cubic perovskite SrCoO3 (Pm-3m) was studied in revPBE, where its net magnetic moment per formula unit equals 2.46 μB. Within DFT (r2SCAN), Ni6SnTe2 (I4mm) is found to have a magnetic moment of 0.21 μB per formula unit. Within DFT (r2SCAN), UAu2Al2 (P-3m1, trigonal) is found to have a magnetic moment of 0.00 μB/formula unit. La4Sn2O (I4/mmm) was studied in DFT (r2SCAN), where its magnetic moment per formula unit equals 1.48 μB.